Simulation summary

We ran r²SCAN on a (100) slab of Ru₂Si (Pnma) (Ru-terminated, with Ru and Si beneath) and found that its change in distance of the outermost Ru atoms from the slab midplane on relaxation is -0.38 angstrom.